First-principles data

compound & space group & theory & result \\
\hline
PdPtAs & P-62m & r²SCAN & unit-cell volume (Z = 3) 144.3 Å³ \\
C18H30N8NiO10 & P-1 & r²SCAN+rVV10 & cell volume V 574.9 Å³; number of atoms in the cell 67; volume per atom 8.580 Å³ \\
NaCaSbTe3 & Cm & r²SCAN+rVV10 & volume of the unit cell 382.2 Å³; number of formula units Z 2 \\
BeCdSeTe & Pmm2 & HISS & conventional cell volume 100.3 Å³; number of atoms in the cell 4 \\